Computed values

With r²SCAN+rVV10, we obtain for the 121Sb Mössbauer effect in SnSb2Te3 (space group P-3m1, no. 164) a mean isomer shift against InSb of -4.41 mm/s.
Calculations on intermetallic YFe2Co2 (space group I4/mmm, no. 139) with DFT-r2SCAN yield a site moments (Y) of -0.26 μB, a site moments (Fe) of 2.81 μB and a site moments (Co) of 1.60 μB.
Calculations on intermetallic Au2ZnAl6 (space group Immm, no. 71) with DFT-r2SCAN yield a colour CIELAB (L*) of 69, a colour CIELAB (a*) of 0.00, a colour CIELAB (b*) of -18 and a colour CIELAB (C*) of 18.
Calculations on α-NaSbS2 with r²SCAN + spin-orbit coupling yield a undoped Seebeck coefficient (best conducting, 900 K) of -130 μV/K, a undoped Seebeck coefficient (second, 900 K) of -217 μV/K, a undoped Seebeck coefficient (third, 600 K) of 888 μV/K and a undoped Seebeck coefficient (third, 900 K) of 612 μV/K.
Calculations on ordered Ba0.5Ca0.5As (space group P-62m, no. 189) with r²SCAN+rVV10 yield an energy above hull of 36 meV/atom, a cohesive energy of 3.90 eV/atom and a density of 4.38 g/cm³.
Calculations on La4Sb2PS (space group P2/m, no. 10) with r²SCAN+rVV10 yield a states at the Fermi level per eV per atom of its element (La 5d) of 0.43, a states at the Fermi level per eV per atom of its element (La 4f) of 0.066, a states at the Fermi level per eV per atom of its element (Sb 5s) of 0.001, a states at the Fermi level per eV per atom of its element (Sb 5p) of 0.094, a states at the Fermi level per eV per atom of its element (P 3p) of 0.066 and a states at the Fermi level per eV per atom of its element (S 3p) of 0.038.
Calculations on a neutral V_O center in SrTaO3 (strontium tantalum oxide) (space group Pnma, no. 62) with DFT-r2SCAN yield a change of the net moment by a vacancy of 0.00 μB.
With DFT (LDA), we obtain for ZrSn2S3Se3 (space group P3m1, no. 156) (ε_[11-20] = +1.5%, uniaxial) an energy relative to the unstrained cell of 1.700 meV/atom and a uniaxial stress, positive in tension of 1.599 GPa.
With DFT-r2SCAN, we obtain for bixbyite-type V2O3 a formation energy of -2.63 eV/atom. Experiment gives V2O3 (R-3c) a formation enthalpy of -1219 kJ/mol, or -2.527 eV/atom (298 K).
Calculations on Ca2Fe2O7 (calcium iron oxide) (space group Imma, no. 74) (T = 300 K) with r²SCAN+U yield a lattice thermal conductivity (a) of 3.6 W/(m K), a lattice thermal conductivity (b) of 3.3 W/(m K) and a lattice thermal conductivity (c) of 2.4 W/(m K).
With DFT-r2SCAN, we obtain for Fe2NiPt4Cu (space group P4mm) a field gradient Vzz (Ni) of 4.48 ×10²¹ V/m², a field gradient's asymmetry (Ni) of 0.00, a quadrupole coupling size (Ni) of 17.5 MHz, a highest NQR line (Ni) of 8.77 MHz, a field gradient Vzz (Cu) of -0.67 ×10²¹ V/m² and a field gradient's asymmetry (Cu) of 0.00.
With r²SCANh, we obtain for AgBi3O6 (silver bismuth oxide) (space group P2/m, no. 10) a formation energy of -0.90 eV/atom.